Within r2SCAN+rVV10, Ge₃Se₇ in Cc is found to have a conventional cell volume (40 atoms) of 1138 Å³ and a volume per atom of 28.44 Å³.

Be3B11C2 in Cm was studied in r2SCAN, where its unit-cell volume equals 230.4 Å³, its number of formula units Z equals 2 and its volume per atom equals 7.200 Å³.